Simulation summary

- BaGeTeO6 (No. 188), Er dopant on a Ba site, in the growth limit that most favours this defect: r2SCAN with HSE06 band edges defect formation energy at mid-gap 1.58 eV
- chalcopyrite ZnSnN2, antisite Zn on the Sn sublattice, equilibrated with the crystal's decomposition phases: r2SCAN with HSE06 band edges defect formation energy at mid-gap 3.42 eV
- zinc-blende CdTe (F-43m), W on Cd's site, in the growth that favours it most: r2SCAN+rVV10 with HSE06 band edges defect formation energy at mid-gap 3.34 eV
- In2O(PO4) (No. 2), vacancy on the O sublattice, 2i, frac. coords. 0.26 0.99 0.04, growth conditions minimizing the defect's E_form: r2SCAN with HSE06 band edges (remark: further charges may be stable) defect formation energy at mid-gap 0.67 eV
- Ca5Al2Sb6 (No. 55), Ge dopant on a Sb site, 4h site at (0.02, 0.4, 0.5), under the most favorable growth conditions for the defect: r2SCAN+rVV10 with HSE06 band edges (remark: further charges may be stable) defect formation energy at mid-gap 0.35 eV
- Ag2Al2SeS3 (C2), Se vacancy, in the growth that favours it most: r2SCAN with HSE06 band edges defect formation energy at mid-gap 2.28 eV
- Cu(C4H4N2)(SCN) (No. 4), vacancy on the C sublattice, 2a position, fractional coordinates 0.11, 0.85, 0.55, equilibrated with the crystal's decomposition phases: r2SCAN+rVV10 with HSE06 band edges (remark: Its formation energy is below zero at every Fermi level, so either the crystal takes up this defect in bulk, or a competing phase that would limit it isn't listed) defect formation energy at mid-gap -0.84 eV
- ReI3 (P21/m), Te on I's site, site 4f at 0.15 0.59 0.98, in equilibrium with the phases into which the crystal would decompose: r2SCAN+rVV10 with HSE06 band edges defect formation energy at mid-gap 1.22 eV
- Cu2InGaS4 (I-4), Ga on In's site, in the growth that favours it most: r2SCAN with HSE06 band edges defect formation energy at mid-gap 0.06 eV
- Li2B6O9F2 (Cc), F vacancy, site 4a at 0.27 0.36 0.15, in the growth that favours it most: r2SCAN with HSE06 band edges (remark: further charges may be stable) defect formation energy at mid-gap 0.49 eV
- Cu2Al2Se3S (No. 5), antisite S on the Se sublattice, 4c site at fractional coordinates (0.25, 0.73, 0.75), growth optimized for forming this defect: r2SCAN with HSE06 band edges defect formation energy at mid-gap 0.06 eV
- BiSb3Te6 (P21/m), Te vacancy, site 2e at 0.57 0.25 0.89, in the growth that favours it most: r2SCAN+rVV10 with HSE06 band edges (remark: further charges may be stable) defect formation energy at mid-gap 1.46 eV
- pyrochlore La2Hf2O7 (No. 227), Hf interstitial, in the growth limit that most favours this defect: r2SCAN with HSE06 band edges (remark: further charges may be stable) defect formation energy at mid-gap -0.79 eV
- SbAsO4 (No. 11), Sn dopant on a Sb site, in the growth limit that most favours this defect: r2SCAN+rVV10 with HSE06 band edges defect formation energy at mid-gap 1.37 eV
- CuBeGaSe3 (Cm), interstitial H, in the growth that favours it most: r2SCAN with HSE06 band edges defect formation energy at mid-gap 1.87 eV
- SrAgP (No. 194), Sr interstitial, in the growth limit that most favours this defect: r2SCAN with HSE06 band edges (remark: further charges may be stable) defect formation energy at mid-gap 4.58 eV